1. Cu2CdSiS4 in Pmn21, Cu 2p core level, reference: copper, in space group 225: r2SCAN meta-GGA binding energy below the valence band edge 932.32 eV, core-level binding energy shift -0.38 eV, initial-state shift -1.54 eV, final-state contribution to the core-level shift 1.15 eV
2. Rb3MnIn3Br8 in R-3m: r²SCAN+U+rVV10 net magnetization 0.10 T
3. La3CoGa3Ge2 in P-62m: r2SCAN meta-GGA imaginary dielectric function ε$_2$ (interband only) at 0.5 eV 14, imaginary dielectric function ε$_2$ (interband only) at 0.75 eV 21, imaginary dielectric function ε$_2$ (interband only) at 1 eV 19, imaginary dielectric function ε$_2$ (interband only) at 1.25 eV 22, imaginary dielectric function ε$_2$ (interband only) at 1.5 eV 28, imaginary dielectric function ε$_2$ (interband only) at 2 eV 30
4. hexagonal LuNi$_2$Be$_3$ intermetallic in P6/mmm: r2SCAN meta-GGA EFG V$_{zz}$ (Lu) 35.0 ×10²¹ V/m², EFG asymmetry parameter η at the Lu site 0.00, unsigned quadrupole coupling constant (QCC) of Lu 2957 MHz, highest Lu NQR frequency 634 MHz, EFG V$_{zz}$ (Ni) 4.55 ×10²¹ V/m², EFG asymmetry parameter η at the Ni site 0.00
5. triclinic Ca$_2$O$_{10}$Si$_2$SnTi in P-1, V$_{\mathrm{O}}$ defect, site 2i at 0.27 0.39 0.6: r²SCAN with HSE06 band edges (remark: further charges may be stable) ZPL (h⁺ capture at q = 0) 3.24 eV, relaxation energy for hole capture in charge state 0 1.77 eV, average phonon energy ⟨ħω⟩ for hole trapping at a defect of charge 0 45 meV, ΔE$_b$ (classical, nonradiative hole capture, q = 0) 0.31 eV, luminescence band maximum for radiative capture of a hole by the defect with charge 0 1.47 eV, 300 K emission peak width (FWHM) for capture of a VBM hole by the 0 charge state 0.79 eV
6. monoclinic cadmium zinc telluride Cd$_2$ZnTe$_3$ in Cc, Cd$_{\mathrm{i}}$ defect: HSE06 hybrid DFT (remark: further charges may be stable) charge-state transition level (2+/1+) referenced to the VBM 1.46 eV, charge-state transition level (2+/1+) under the CBM 0.30 eV, charge-state transition level (1+/0) referenced to the VBM 1.53 eV, charge-state transition level (1+/0) under the CBM 0.24 eV
7. hexagonal Y$_3$PtIn$_5$ intermetallic in P-62m: r2SCAN meta-GGA atomic volume 24.0 Å^3/atom
8. Ni4InSn2Sb in I4/mmm: r2SCAN meta-GGA atomic volume 17.7 Å^3/atom